Calculated properties

According to GFN1-xTB (tight binding), cubic aluminum monophosphide has a conventional cell volume of 172.0 Å³, a number of formula units Z of 4 and a volume per atom of 21.50 Å³.
According to r2SCAN, orthorhombic dimanganese boride has a unit-cell volume of 439.7 Å³, a number of formula units Z of 16 and a volume per atom of 9.160 Å³.
According to r2SCAN+rVV10, UNbO₄(OH)₂ (P2₁/c, No. 14) has a unit cell volume of 232.0 Å³, a number of formula units Z of 2 and a volume per atom of 11.60 Å³.
At the r2SCAN level, AgMnSe₂ (I4̄2d, No. 122) shows a unit cell volume of 399.7 Å³, a number of atoms in the cell of 16 and a volume per atom of 24.98 Å³.
According to LDA, RuTe2 (Pa-3) has a unit cell volume (12 atoms) of 262.4 Å³.
At the CHGNet 0.3.0 (machine-learned potential) level, Cs2PtI6 (Fm-3m) shows a volume of the unit cell (Z = 4) of 1615 Å³.
According to PBEsol, Ni₄InSn₇ (Amm2, No. 38) has a unit cell volume (24 atoms) of 439.8 Å³.
At the r2SCAN level, TiAg₂ (P4/nmm, No. 129) shows a cell volume V (6 atoms) of 103.2 Å³.
At the r2SCAN level, Ni₂RhSe₄ (P1̄, No. 2) shows a unit cell volume of 123.4 Å³ and a number of atoms in the cell of 7.
At the PBEsol level, YAl₃N₄ (C2/m, No. 12) shows a unit-cell volume (Z = 4) of 318.8 Å³ and a volume per atom of 9.962 Å³.
At the r2SCAN level, MgZnIn₂F₆ (Fm3̄m, No. 225) shows a cell volume of 548.9 Å³ and a number of formula units Z of 4.
At the BLYP level, ZnTe (R3m) shows a conventional cell volume (hexagonal axes, 24 atoms) of 758.1 Å³.
According to r2SCAN, K₅HfO₃N (P2₁/c, No. 14) has a unit-cell volume of 2548 Å³ and a number of formula units Z of 8.
At the rVV10 level, C₄H₇N₃S₂ (P2₁/c, No. 14) (remark: doubtful: the cells may differ in a second way, such as a distortion that only some of them made, so their differences needn't come from the stated change) shows a unit-cell volume (64 atoms) of 686.5 Å³.
According to r2SCAN, PdTi₂Te₄ (C2/m, No. 12) has a unit cell volume of 343.1 Å³ and a number of formula units Z of 2.
At the r2SCAN level, Y4AuZn (P4/mmm) shows a cell volume of 161.3 Å³, a number of atoms in the cell of 6 and a volume per atom of 26.88 Å³.